First-principles data

r²SCAN gives tetragonal BaAl₂TiO₆ (I-42m) a D_calc of 5.276 g/cm3, an average nearest-neighbour interatomic distance of 1.982 Å, an a of 5.358 Å, a c lattice constant of 7.350 Å and a mean distance between the titanium site and the 4 closest atoms of 1.981 Å.